DFT results

Task: estimate the r2SCAN meta-GGA result for Pt<sub>4</sub>NiLa<sub>7</sub> (Cm, No. 8).
Answer: ΔH<sub>f</sub> -0.90 eV per atom